DFT results

Within r²SCAN, Na2CaNpO4 (#10) is found to have an E_f of -2.8 eV/atom.

Within PET-MAD-S 1.6 (machine-learned potential), ZrSc2Pt3Pd3In3 (#44) (-2% biaxial strain in the (100) plane) is found to have a softest optical mode frequency at q = 0 (negative if unstable) of -50.45 cm^-1.

Within r²SCAN, NiRh3Pt4 (#139) is found to have a cell volume per atom of 14 Å³/atom.

Within r2SCAN+rVV10, Ba3Sb2S7 (#15) is found to have an effective hole mass parallel to b of 2.0 mₑ, a hole eff. mass (6° from c) of 3.8 mₑ and a mh at 6° to the (100) plane normal of 16 mₑ.

Sc4MgCu5 (#123) was studied in r²SCAN, where its ωp equals 4.89 eV, its r.m.s. Fermi speed equals 4.98 ×10⁵ m/s, its product of electrical resistivity ρ and carrier mean free path λ equals 11.0 ×10⁻¹⁶ Ω m², its lowest free-carrier plasma energy equals 4.59 eV, its plasma frequency along the direction where it is highest equals 5.03 eV and its resistivity–mean free path product along the best axis equals 10.4 ×10⁻¹⁶ Ω m².

Nd2Zr2O7 (Fd-3m) was studied in GGA-PBE, where its highest phonon frequency as q → 0 including the nonanalytic term equals 725 cm^-1.

Within HSE06+SOC, negative charge carriers (e⁻) in SrO3 (#41) is found to have an absolute Seebeck coefficient S(T = 600 K) at doping level N = 1e+18 cm⁻³ of -608 uV/K, an absolute Seebeck coefficient S(T = 600 K) at doping level N = 1e+19 cm⁻³ of -411 uV/K, an absolute Seebeck coefficient S(T = 600 K) at doping level N = 1e+20 cm⁻³ of -221 uV/K and an absolute Seebeck coefficient S(T = 600 K) at doping level N = 1e+21 cm⁻³ of -86 uV/K.

Within vdW-DF3-opt1, XeF2 (I4/mmm) (at 2 GPa) is found to have a softest optical mode frequency at q = 0 (negative if unstable) of 151.6 cm^-1.